Computed values

GGA-PBEsol run on wakefieldite (yttrium orthovanadate) finished: unit cell volume (Z = 4) = 315.6 Å³, volume per atom = 13.15 Å³
r2SCAN+rVV10 run on Ba3MgSn3 (space group C2/m, #12) finished: volume of the unit cell = 1011 Å³, number of atoms in the cell = 28
GGA-PBEsol run on GeC (germanium carbide) (space group R-3m, #166) finished: unit cell volume (hexagonal axes, 12 atoms) = 148.3 Å³, volume per atom = 12.36 Å³
rev-vdW-DF2 run on VMo2PtSe8 (space group P2/m, #10) finished: volume of the unit cell = 248.7 Å³, number of formula units Z = 1
SevenNet-0 (machine-learned potential) run on Hf3TiPd2 (space group P4mm, #99) finished: unit-cell volume = 112.6 Å³, number of formula units Z = 1, volume per atom = 18.77 Å³
r²SCAN run on Sc3CoGaAl2SnGe (space group Ima2) finished: unit cell volume (36 atoms) = 640.9 Å³
GGA-PBEsol run on In6AlSb7 (space group R3m, #160) finished: cell volume (hexagonal axes) = 1423 Å³, number of formula units Z = 3
r²SCAN run on Co3RuIr4 (space group P4/mmm) finished: conventional cell volume (Z = 1) = 103.6 Å³, volume per atom = 12.95 Å³
GGA-PBE run on EuCuO2 (space group R-3m, #166) finished: volume of the unit cell (hexagonal axes) = 202.0 Å³, number of formula units Z = 3
PET-OMat-S (machine-learned potential) run on MnGa (space group P2_13, #198) finished: volume of the unit cell (8 atoms) = 111.9 Å³, volume per atom = 13.99 Å³
r²SCAN run on Zr4TiGa (space group P4/mmm) finished: volume of the unit cell (Z = 1) = 125.2 Å³
r²SCAN run on Sc2S3 (space group C2/m) finished: unit cell volume = 425.5 Å³, number of atoms in the cell = 20